First-principles data

| Crystal | Space group | Case | Method | Remark | Work function [eV] | observed |
|---|---|---|---|---|---|---|
| CoRh2Se4 | C2/m | (20-1) surface, ending in Se over Rh, Se and Co | DFT (r2SCAN) | - | 4.99 | - |
| CaCuGe2 | Cmcm | (110) surface | DFT (r2SCAN) | - | 3.15 | - |
| (103) SrMg2InGe surface | #107 | Mg termination above In | DFT (r2SCAN) | - | 3.63 | - |
| (001) Pd2In surface | #62 | 4.1 Å film | DFT (PBEsol) | - | 4.52 | - |
| Sc4P3S | Cmmm | (201) surface, ending in Sc4P3S over Sc4P3S | DFT (r2SCAN) | - | 3.66 | - |
| (111) La4MgCo surface | #216 | 3 La termination above Mg3Co | DFT (r2SCAN) | - | 2.69 | - |
| (110) Heusler VNi2Ga surface | - | 6.1 Å film | DFT (PBEsol) | - | 4.66 | - |
| (210) NaCl-type mercury(II) telluride surface | - | HgTe termination above HgTe | r2SCAN+rVV10 | - | 4.88 | HgTe (F-43m): work function 5.9 eV |
| La2PdCuO6 | - | slab cut parallel to the (11-20) plane, about 8 Å thick, with S for the outermost O | DFT (r2SCAN) | doubtful: a missing or small moment may come from starting with too little spin, or none | 6.68 | - |
| (100) BaCu2GaS4 surface | #121 | 6.3 Å film | DFT (r2SCAN) | - | 5.30 | - |
| (010) Ag2Al surface | #11 | 7.5 Å film | DFT (PBEsol) | - | 4.29 | - |
| (001) La2Sb surface | #62 | 10.5 Å film | HSE12 | - | 2.62 | - |